First-principles data

* rock-salt SrS: PET-OMat-S+D3(BJ) (machine-learned potential) unit cell volume (Z = 4) 215.0 Å³
* BiTe2 in P-1: PBEsol unit cell volume (Z = 2) 206.7 Å³
* BiSbTe3 in R3m: PET-MAD-S 1.6+D3(BJ) (machine-learned potential) unit cell volume (hexagonal axes) 508.7 Å³, number of formula units Z 3
* Ti2CN in P3m1: HISS unit cell volume 114.4 Å³, number of formula units Z 3
* PtPdNi2 in Pmmm: PBE unit cell volume (4 atoms) 53.36 Å³
* Ni2Ta4N in Fd-3m: r²SCAN unit cell volume 1536 Å³, number of atoms in the cell 112
* Zr2NbSb in P4/mmm: r²SCAN unit cell volume 84.53 Å³, number of atoms in the cell 4
* Al3Ca2Se6 in C2/m: PBEsol unit cell volume (Z = 2) 498.1 Å³
* ordered Hf0.5Zr0.5Se1.25Te0.75 in Pm: PBE+D3(BJ) unit cell volume (12 atoms) 311.9 Å³, volume per atom 25.99 Å³
* Rh2FeSn in I4/mmm: r²SCAN unit cell volume (Z = 2) 119.4 Å³
* CdI2-type HfTe2: B3LYP (remark: it relaxed far from the starting structure) unit cell volume (Z = 1) 166.4 Å³
* NaLiRaSnSe4 in I-4: PET-MAD-S 1.6 (machine-learned potential) unit cell volume 478.2 Å³, number of atoms in the cell 16
* TlCuMnS2 in I-4m2: r²SCAN unit cell volume 205.9 Å³, number of atoms in the cell 10, volume per atom 20.59 Å³
* coloradoite (HgTe): TM unit cell volume 278.3 Å³, number of atoms in the cell 8
* HfZrIr4 in F-43m: optB88-vdW unit cell volume 408.3 Å³, number of formula units Z 4, volume per atom 17.01 Å³
* WMoO6 in R3: r2SCAN+U unit cell volume (hexagonal axes) 321.6 Å³, number of formula units Z 3, volume per atom 13.40 Å³